DFT results

Within MACE-MPA-0 (machine-learned potential), InGaAsSb (space group Cm) is found to have a conventional cell volume (16 atoms) of 477.2 Å³.
Zr₈B₅AsN₄ (space group No. 194) was studied in r²SCAN, where its conventional cell volume (36 atoms) equals 451.8 Å³.